{"compound": "RbCdCl₃", "space_group": "Pnma", "system": "oxygen at the chlorine position, Wyckoff 4c, x = 0.47, y = 0.25, z = 0.1, in the chemical potential limit that most favors the defect", "method": "r2SCAN+rVV10 with HSE06 band edges", "E_f(q = +1, EF = E_VBM) [eV]": 0.60, "E_f(q = 0, EF = E_VBM) [eV]": 1.74, "E_f(q = -1, EF = E_VBM) [eV]": 3.88}
{"compound": "BaSm2PtO5", "space_group": "P4/mbm", "system": "Pt on Sm's site, in the growth that favours it most", "method": "r2SCAN with HSE06 band edges", "E_f(q = 0, EF = E_VBM) [eV]": 2.57, "E_f(q = -1, EF = E_VBM) [eV]": 3.73, "E_f(q = -2, EF = E_VBM) [eV]": 5.96, "E_f(q = -3, EF = E_VBM) [eV]": 8.54}